First-principles data

When PdSe(110) (P4_2/mbc) with a Bi2Se3(0001) (R-3m) overlayer is calculated with r²SCAN+rVV10, the ideal work of separation is 0.18 J m⁻², the minimum interfacial distance is 3.03 angstrom and the interface dipole potential step ΔV is -0.16 eV.